Simulation summary

Crystal & Symmetry & Method & Result \\
\hline
Pd3AgAu & C2/m & r²SCAN & principal EFG component V$_{zz}$ at the Ag site -1.18 ×10²¹ V/m²; Ag quadrupolar asymmetry parameter η$_{Q}$ 0.34 \\
CrSnSe$_{2}$ & No. 11 & r2SCAN+rVV10 & principal EFG component V$_{zz}$ at the Cr site 0.57 ×10²¹ V/m²; Cr quadrupolar asymmetry parameter η$_{Q}$ 0.58; magnitude of e²qQ/h at the Cr site 2.08 MHz; Cr NQR frequency ν$_{NQR}$ (highest line) 1.09 MHz; principal EFG component V$_{zz}$ at the Sn site 7.96 ×10²¹ V/m²; Sn quadrupolar asymmetry parameter η$_{Q}$ 0.17 \\
CeCdPa2O8 & I-4m2 & r²SCAN & principal EFG component V$_{zz}$ at the Ce site 3.64 ×10²¹ V/m²; Ce quadrupolar asymmetry parameter η$_{Q}$ 0.00; principal EFG component V$_{zz}$ at the Cd site 0.44 ×10²¹ V/m²; Cd quadrupolar asymmetry parameter η$_{Q}$ 0.00; principal EFG component V$_{zz}$ at the O site 0.24 ×10²¹ V/m²; O quadrupolar asymmetry parameter η$_{Q}$ 0.33 \\
C$_{9}$H$_{13}$FN$_{6}$O$_{3}$ & No. 2 & r2SCAN+rVV10 & principal EFG component V$_{zz}$ at the F site 28.5 ×10²¹ V/m²; F quadrupolar asymmetry parameter η$_{Q}$ 0.09 \\
CaYCuTe2Se & Cmcm & r2SCAN+rVV10 & principal EFG component V$_{zz}$ at the Ca site -1.04 ×10²¹ V/m²; Ca quadrupolar asymmetry parameter η$_{Q}$ 0.71; magnitude of e²qQ/h at the Ca site 1.03 MHz; Ca NQR frequency ν$_{NQR}$ (highest line) 0.209 MHz; principal EFG component V$_{zz}$ at the Y site -0.64 ×10²¹ V/m²; Y quadrupolar asymmetry parameter η$_{Q}$ 0.94 \\
Ag$_{2}$BeSnS$_{4}$ & No. 82 & r²SCAN & principal EFG component V$_{zz}$ at the Be site 0.012 ×10²¹ V/m²; Be quadrupolar asymmetry parameter η$_{Q}$ 0.00; magnitude of e²qQ/h at the Be site 0.016 MHz; Be NQR frequency ν$_{NQR}$ (highest line) 0.008 MHz; principal EFG component V$_{zz}$ at the Sn site -1.33 ×10²¹ V/m²; Sn quadrupolar asymmetry parameter η$_{Q}$ 0.00 \\
MgAs4 & P41212 & r²SCAN & principal EFG component V$_{zz}$ at the Mg site 1.89 ×10²¹ V/m²; Mg quadrupolar asymmetry parameter η$_{Q}$ 0.13; magnitude of e²qQ/h at the Mg site 9.10 MHz; Mg NQR frequency ν$_{NQR}$ (highest line) 2.72 MHz \\
C$_{13}$H$_{16}$N$_{4}$OS & No. 2 & r2SCAN+rVV10 & principal EFG component V$_{zz}$ at the O site 13.5 ×10²¹ V/m²; O quadrupolar asymmetry parameter η$_{Q}$ 0.46; magnitude of e²qQ/h at the O site 8.37 MHz; O NQR frequency ν$_{NQR}$ (highest line) 2.42 MHz; principal EFG component V$_{zz}$ at the S site 22.5 ×10²¹ V/m²; S quadrupolar asymmetry parameter η$_{Q}$ 0.36 \\
Ti$_{4}$NbC$_{4}$ & No. 87 & r²SCAN & principal EFG component V$_{zz}$ at the Ti site 2.50 ×10²¹ V/m²; Ti quadrupolar asymmetry parameter η$_{Q}$ 0.42; magnitude of e²qQ/h at the Ti site 15.0 MHz; Ti NQR frequency ν$_{NQR}$ (highest line) 3.15 MHz; principal EFG component V$_{zz}$ at the Nb site 23.8 ×10²¹ V/m²; Nb quadrupolar asymmetry parameter η$_{Q}$ 0.00 \\
Rb$_{2}$MnCrS$_{4}$ & No. 70 & r2SCAN+rVV10 & principal EFG component V$_{zz}$ at the Rb site 1.77 ×10²¹ V/m²; Rb quadrupolar asymmetry parameter η$_{Q}$ 0.43; magnitude of e²qQ/h at the Rb site 5.72 MHz; Rb NQR frequency ν$_{NQR}$ (highest line) 2.95 MHz; principal EFG component V$_{zz}$ at the Mn site -3.34 ×10²¹ V/m²; Mn quadrupolar asymmetry parameter η$_{Q}$ 0.04 \\
CsHgRhCl$_{6}$ & No. 149 & r2SCAN+rVV10 & principal EFG component V$_{zz}$ at the Cl site 16.4 ×10²¹ V/m²; Cl quadrupolar asymmetry parameter η$_{Q}$ 0.86; magnitude of e²qQ/h at the Cl site 32.3 MHz; Cl NQR frequency ν$_{NQR}$ (highest line) 18.0 MHz \\
SrRhGe & No. 129 & r2SCAN+rVV10 & principal EFG component V$_{zz}$ at the Sr site -4.10 ×10²¹ V/m²; Sr quadrupolar asymmetry parameter η$_{Q}$ 0.00; magnitude of e²qQ/h at the Sr site 30.2 MHz; Sr NQR frequency ν$_{NQR}$ (highest line) 5.04 MHz; principal EFG component V$_{zz}$ at the Rh site 0.66 ×10²¹ V/m²; Rh quadrupolar asymmetry parameter η$_{Q}$ 0.00 \\
SrFeRuGe2 & I-4m2 & r²SCAN & principal EFG component V$_{zz}$ at the Ru site -0.81 ×10²¹ V/m²; Ru quadrupolar asymmetry parameter η$_{Q}$ 0.00; magnitude of e²qQ/h at the Ru site 9.03 MHz; Ru NQR frequency ν$_{NQR}$ (highest line) 2.71 MHz; principal EFG component V$_{zz}$ at the Ge site 7.35 ×10²¹ V/m²; Ge quadrupolar asymmetry parameter η$_{Q}$ 0.33 \\
Rb$_{2}$LiYbF$_{6}$ & No. 225 & r²SCAN & principal EFG component V$_{zz}$ at the Rb site -0.093 ×10²¹ V/m²; Rb quadrupolar asymmetry parameter η$_{Q}$ 0.00; magnitude of e²qQ/h at the Rb site 0.300 MHz; Rb NQR frequency ν$_{NQR}$ (highest line) 0.150 MHz; principal EFG component V$_{zz}$ at the Li site 0.00 ×10²¹ V/m²; principal EFG component V$_{zz}$ at the F site 2.17 ×10²¹ V/m² \\
Cd3IO6 & R-3 & r²SCAN & principal EFG component V$_{zz}$ at the Cd site 9.47 ×10²¹ V/m²; Cd quadrupolar asymmetry parameter η$_{Q}$ 0.88 \\
Ni$_{2}$Pd$_{2}$Pt & No. 71 & r²SCAN & principal EFG component V$_{zz}$ at the Ni site 4.60 ×10²¹ V/m²; Ni quadrupolar asymmetry parameter η$_{Q}$ 0.34; magnitude of e²qQ/h at the Ni site 18.0 MHz; Ni NQR frequency ν$_{NQR}$ (highest line) 9.18 MHz; principal EFG component V$_{zz}$ at the Pd site -0.87 ×10²¹ V/m² \\
PtInGa & No. 189 & r²SCAN & principal EFG component V$_{zz}$ at the In site 1.72 ×10²¹ V/m²; In quadrupolar asymmetry parameter η$_{Q}$ 0.79; magnitude of e²qQ/h at the In site 32.0 MHz; In NQR frequency ν$_{NQR}$ (highest line) 5.06 MHz; principal EFG component V$_{zz}$ at the Ga site -2.63 ×10²¹ V/m²; Ga quadrupolar asymmetry parameter η$_{Q}$ 0.81 \\
SrRhTeO$_{6}$ & No. 163 & r²SCAN & principal EFG component V$_{zz}$ at the Sr site -5.48 ×10²¹ V/m²; Sr quadrupolar asymmetry parameter η$_{Q}$ 0.41; magnitude of e²qQ/h at the Sr site 40.4 MHz; Sr NQR frequency ν$_{NQR}$ (highest line) 6.65 MHz; principal EFG component V$_{zz}$ at the Rh site -18.4 ×10²¹ V/m²; Rh quadrupolar asymmetry parameter η$_{Q}$ 0.23 \\
K$_{3}$LiMn$_{2}$Br$_{9}$ & No. 164 & r2SCAN+U+rVV10 & principal EFG component V$_{zz}$ at the Li site 0.00 ×10²¹ V/m²; principal EFG component V$_{zz}$ at the Mn site 0.44 ×10²¹ V/m²; Mn quadrupolar asymmetry parameter η$_{Q}$ 0.00; magnitude of e²qQ/h at the Mn site 3.50 MHz; Mn NQR frequency ν$_{NQR}$ (highest line) 1.05 MHz \\
MgZrRh$_{2}$ & No. 123 & r²SCAN & principal EFG component V$_{zz}$ at the Mg site -0.02 ×10²¹ V/m²; principal EFG component V$_{zz}$ at the Zr site -0.72 ×10²¹ V/m²; Zr quadrupolar asymmetry parameter η$_{Q}$ 0.00; magnitude of e²qQ/h at the Zr site 3.08 MHz; Zr NQR frequency ν$_{NQR}$ (highest line) 0.925 MHz; principal EFG component V$_{zz}$ at the Rh site -6.79 ×10²¹ V/m² \\
Sr2YbPaO6 & R-3m & r²SCAN & principal EFG component V$_{zz}$ at the Sr site -0.43 ×10²¹ V/m²; Sr quadrupolar asymmetry parameter η$_{Q}$ 0.00; magnitude of e²qQ/h at the Sr site 3.16 MHz; Sr NQR frequency ν$_{NQR}$ (highest line) 0.526 MHz; principal EFG component V$_{zz}$ at the O site -2.49 ×10²¹ V/m²; O quadrupolar asymmetry parameter η$_{Q}$ 0.23 \\
C26H36Cd2N2Se6 & P-1 & r2SCAN+rVV10 & principal EFG component V$_{zz}$ at the N site -0.141 ×10²¹ V/m²; N quadrupolar asymmetry parameter η$_{Q}$ 0.62; magnitude of e²qQ/h at the N site 0.070 MHz; N NQR frequency ν$_{NQR}$ (highest line) 0.063 MHz; principal EFG component V$_{zz}$ at the Cd site 9.22 ×10²¹ V/m²; Cd quadrupolar asymmetry parameter η$_{Q}$ 0.75 \\
Sr$_{3}$GaN$_{3}$ & No. 160 & r²SCAN & principal EFG component V$_{zz}$ at the Sr site -12.0 ×10²¹ V/m²; Sr quadrupolar asymmetry parameter η$_{Q}$ 0.82; magnitude of e²qQ/h at the Sr site 88.6 MHz; Sr NQR frequency ν$_{NQR}$ (highest line) 13.9 MHz; principal EFG component V$_{zz}$ at the Ga site 20.7 ×10²¹ V/m²; Ga quadrupolar asymmetry parameter η$_{Q}$ 0.00 \\
Pt$_{12}$CuIn$_{3}$ & No. 123 & r²SCAN & principal EFG component V$_{zz}$ at the Cu site 0.35 ×10²¹ V/m²; Cu quadrupolar asymmetry parameter η$_{Q}$ 0.00; magnitude of e²qQ/h at the Cu site 1.87 MHz; Cu NQR frequency ν$_{NQR}$ (highest line) 0.936 MHz \\
Ba$_{2}$ZnGa$_{2}$ & No. 12 & r²SCAN & principal EFG component V$_{zz}$ at the Zn site -1.53 ×10²¹ V/m²; Zn quadrupolar asymmetry parameter η$_{Q}$ 0.66; magnitude of e²qQ/h at the Zn site 4.50 MHz; Zn NQR frequency ν$_{NQR}$ (highest line) 1.26 MHz \\
Bi$_{3}$O$_{2}$F$_{5}$ & No. 62 & r²SCAN & principal EFG component V$_{zz}$ at the O site 2.11 ×10²¹ V/m²; O quadrupolar asymmetry parameter η$_{Q}$ 0.99; magnitude of e²qQ/h at the O site 1.31 MHz; O NQR frequency ν$_{NQR}$ (highest line) 0.346 MHz \\
NaCuBr$_{4}$ & No. 14 & r2SCAN+rVV10 & principal EFG component V$_{zz}$ at the Na site 0.59 ×10²¹ V/m²; Na quadrupolar asymmetry parameter η$_{Q}$ 0.93; magnitude of e²qQ/h at the Na site 1.49 MHz; Na NQR frequency ν$_{NQR}$ (highest line) 0.845 MHz; principal EFG component V$_{zz}$ at the Cu site -11.5 ×10²¹ V/m²; Cu quadrupolar asymmetry parameter η$_{Q}$ 0.06 \\
Ac$_{2}$SeSF$_{2}$ & No. 164 & r²SCAN & principal EFG component V$_{zz}$ at the Ac site 32.4 ×10²¹ V/m²; Ac quadrupolar asymmetry parameter η$_{Q}$ 0.00; principal EFG component V$_{zz}$ at the Se site 2.17 ×10²¹ V/m²; Se quadrupolar asymmetry parameter η$_{Q}$ 0.00; principal EFG component V$_{zz}$ at the S site 0.57 ×10²¹ V/m²; S quadrupolar asymmetry parameter η$_{Q}$ 0.00 \\
LaNi$_{3}$Au$_{2}$ & No. 191 & r²SCAN & principal EFG component V$_{zz}$ at the La site 13.5 ×10²¹ V/m²; La quadrupolar asymmetry parameter η$_{Q}$ 0.00; magnitude of e²qQ/h at the La site 67.1 MHz; La NQR frequency ν$_{NQR}$ (highest line) 14.4 MHz; principal EFG component V$_{zz}$ at the Ni site 2.58 ×10²¹ V/m²; Ni quadrupolar asymmetry parameter η$_{Q}$ 0.58 \\
Co$_{3}$NiAlGe$_{3}$ & No. 146 & r²SCAN & principal EFG component V$_{zz}$ at the Co site -2.82 ×10²¹ V/m²; Co quadrupolar asymmetry parameter η$_{Q}$ 0.47; magnitude of e²qQ/h at the Co site 28.6 MHz; Co NQR frequency ν$_{NQR}$ (highest line) 5.99 MHz; principal EFG component V$_{zz}$ at the Ni site -0.37 ×10²¹ V/m²; Ni quadrupolar asymmetry parameter η$_{Q}$ 0.00 \\
CaAg$_{2}$NiF$_{6}$ & No. 59 & r2SCAN+U & principal EFG component V$_{zz}$ at the Ag site -4.22 ×10²¹ V/m²; Ag quadrupolar asymmetry parameter η$_{Q}$ 0.80; principal EFG component V$_{zz}$ at the Ca site -2.25 ×10²¹ V/m²; Ca quadrupolar asymmetry parameter η$_{Q}$ 0.38; magnitude of e²qQ/h at the Ca site 2.22 MHz; Ca NQR frequency ν$_{NQR}$ (highest line) 0.469 MHz \\
BaZn$_{2}$AlSi & No. 107 & r²SCAN & principal EFG component V$_{zz}$ at the Ba site 4.06 ×10²¹ V/m²; Ba quadrupolar asymmetry parameter η$_{Q}$ 0.00; magnitude of e²qQ/h at the Ba site 23.2 MHz; Ba NQR frequency ν$_{NQR}$ (highest line) 11.6 MHz; principal EFG component V$_{zz}$ at the Zn site -3.71 ×10²¹ V/m²; Zn quadrupolar asymmetry parameter η$_{Q}$ 0.31 \\